Calculated properties

MoO2F in P4/mmm
functional: r2SCAN meta-GGA
total magnetization: 0.00 μB per formula unit

Co2Ge in Pnma
functional: SOGGA
total magnetization: 0.86 μB per formula unit

monoclinic Bi$_{2}$Ge$_{3}$Se$_{6}$ in Cm
functional: r2SCAN+D4
total magnetization: 0.00 μB per formula unit

monoclinic Ag(NO$_{2}$)$_{2}$ in C2/m
functional: r2SCAN meta-GGA
total magnetization: 0.00 μB per formula unit

tetragonal Ag$_{8}$Ta$_{3}$Nb$_{4}$AsO$_{24}$ in I4/mmm
functional: HSE06 hybrid DFT
total magnetization: 0.00 μB per formula unit

Ag2CrInO4 in C2/m
functional: rev-vdW-DF2+U
remark: not the ground state
total magnetization: 0.00 μB per formula unit

orthorhombic NaAgTe in Pnma
functional: DFT (PBE)
total magnetization: 0.00 μB per formula unit

triclinic Mn$_{5}$O$_{9}$F in P1
functional: r2SCAN+U+rVV10
total magnetization: 16.00 μB per formula unit

rhombohedral KAgZnF$_{6}$ in R-3m
functional: r2SCAN meta-GGA
total magnetization: 0.00 μB per formula unit

cubic Ca$_{3}$CdS$_{4}$ in Pm-3m
functional: r2SCAN+rVV10
total magnetization: 0.00 μB per formula unit

trigonal SrRuFeO$_{6}$ in P-31c
functional: HLE16
remark: another spin order may be lower
total magnetization: 6.00 μB per formula unit

monoclinic La$_{2}$FeS$_{4}$ in P2$_{1}$/c
functional: r2SCAN+rVV10
total magnetization: 0.00 μB per formula unit